Simulation summary

* Pt2Ta5Ti [P-4m2]: r²SCAN cell volume per atom 17.0 Å³ per atom
* cubic Sc2O3 [Ia-3], Si on Sc's site next to a vacancy of Sc: r²SCAN transition level ε(−4/−2) measured from the VBM 4.84 eV
* amorphous Ge12Si28Sb14Se46: r2SCAN+rVV10 (remark: a learned potential made the glass) mean Z*_Ge 1.06 e, mean Z*_Sb 0.42 e, mean Z*_Se -1.45 e, mean Z*_Si 1.76 e
* TaTiSi [P4/nmm]: GGA-PBEsol softest optical mode frequency at q = 0 (negative if unstable) 135.0 cm^-1
* CeMgRuRh [Pmmm]: r²SCAN heat of formation -0.49 eV per atom
* amorphous Hf0.9Al0.1O1.95 on Si: r²SCAN (remark: a learned potential made the glass; this method failed its lab check) density of the dielectric 8.418 g/cc, optical dielectric constant of the insulator 3.997
* Pd5TeY [P4/mmm]: r²SCAN (remark: doubtful: two programs disagree under PBEsol) c-axis length 7.345 Å
* NH4N5 [Pcca]: r2SCAN+rVV10 band gap pressure coefficient 98.9 meV/GPa, calculated dE_g/d ln V -1.86 eV, bulk modulus under hydrostatic loading 18.8 GPa
* CoGaPu [P-62m]: r²SCAN product of resistivity and electron mean free path along the least favourable axis 27.1 ×10⁻¹⁶ Ω m², spin polarization P of the electric current -58 %
* YIrSi [P21/c]: r²SCAN Y-site Vzz -3.38 ×10²¹ V/m², Y-site field-gradient asymmetry parameter 0.54, Si-site Vzz -3.54 ×10²¹ V/m², Si-site field-gradient asymmetry parameter 0.63
* Ga3RhY2 [Cm]: r²SCAN lightness (L*) 76, CIELAB red-green coordinate a* 4, CIELAB b* 3, chroma (C*ab) 4
* MnPt3Se8 [R-3m], at 600 K: r2SCAN+rVV10 lattice thermal conductivity 11 W/(m·K), lattice thermal conductivity without isotope scattering 11 W/(m·K), lattice contribution to the thermal conductivity with 100 nm grains 6.3 W/(m·K), lattice thermal diffusivity αL 6.2 mm²/s, constant-volume heat capacity 1.82 MJ/(m³ K), heat-capacity-weighted anharmonic phonon linewidth as a percentage of frequency 0.96
* CuGa2LiS2Se2 [C2]: GGA-PBEsol directionally averaged hole effective mass (harmonic mean) 0.410 m_e, shear modulus (VRH average) 26.28 GPa, modulus of elasticity (Hill average) 68.67 GPa, Γ-point frequency of the computational cell's topmost phonon branch 410.9 cm^-1, alloy formation enthalpy from the I-4 parent compounds LiCuGa2Se4 and LiCuGa2S4 4.490 meV atom⁻¹, Poisson's ratio (Voigt–Reuss–Hill average) 0.306
* CsVCl6 [R-3]: GGA-PBEsol K0 11 GPa
* MoV [Cmmm]: HSE cell volume per atom 14.2 Å³ per atom
* Pt2STe3 [C2/m], ultrathin sheet, N = 2 layers: HSE06+D3(BJ) surface EA 4.54 eV
* Al2As3In3P2 [R3m]: GFN1-xTB (tight binding) cell volume per atom 24.3 Å³ per atom
* maricite NaNiO4P: r2SCAN+U and HSE06 wavenumber ν̃ of the most intense IR line 1078 cm^-1, absolute infrared intensity of the most intense band 751 km/mol, infrared intensity sum 4219 km/mol, highest polar longitudinal optical phonon frequency 1165 cm^-1
* C22H22N4 [P-1]: r2SCAN+rVV10 calculated bandgap 3.31 eV
* Co6La12Pb [Im-3]: r²SCAN density ρ 6.94 g/cc, decomposition energy (negative if stable) 55 meV atom⁻¹, crystal binding energy relative to isolated atoms 4.23 eV per atom, D(EF) 0.63 per eV per atom
* HNdO5S [P2_1/c], fluorine substitutional on oxygen, 4e Wyckoff site, (x, y, z) = (0.24, 0.59, 0.04): r2SCAN with HSE06 band edges (remark: 4f levels left out) transition level ε(−1/+1) measured from the VBM 4.97 eV, transition level ε(−1/+1) measured down from the CBM 2.42 eV
* C2NbY2 [C2/c]: r²SCAN shear modulus μ 84.6 GPa, Young's modulus E 205 GPa, Poisson ratio (ν) 0.21, density ρ 5.60 g/cc, bulk modulus under hydrostatic loading 116 GPa, universal anisotropy factor AU 0.30
* As4Bi6CaO20 [P-1]: r2SCAN shifted to the HSE06 gap principal refractive index at 589 nm (25° from b) 2.09, n (λ = 589 nm, E at 57° to a) 2.13, index of refraction at 589 nm for light polarized 28° from the c-axis 2.14
* Cu2NiPd3 [P4/mmm], double counting: fixed, bands: pbesol, kelvin: 600: PBEsol+DMFT at 600 K with a fixed double counting, paramagnetic energy gap from paramagnetic DMFT 0.0 eV, largest persistent on-site moment along one axis in the paramagnetic DMFT solution 0.85 μB, largest unscreened (instantaneous) local moment along one axis within DMFT 1.08 μB